Simulation summary

tetragonal ZnAg<sub>2</sub>Mg in I-4m2 / r2SCAN / wavelength at the reflectance minimum 530 nm / minimum reflectance of the dip 70 %